| formula | space group | system | theory | remark | result |
|---|---|---|---|---|---|
| TaAs2 (20-1) (C2/m) on a K2Te (110) (Fm-3m) substrate | - | - | r2SCAN+rVV10 | this method failed a lab check: work of separation | work of separation 0.610 J/m² |
| CsBr3 | Pnma, #62 | positive charge carriers (holes) | r2SCAN + spin-orbit coupling | - | highest power factor over relaxation time (300 K) 10 ×10¹⁰ W/(m K² s); highest power factor over relaxation time (600 K) 11 ×10¹⁰ W/(m K² s); highest power factor over relaxation time (900 K) 9.2 ×10¹⁰ W/(m K² s) |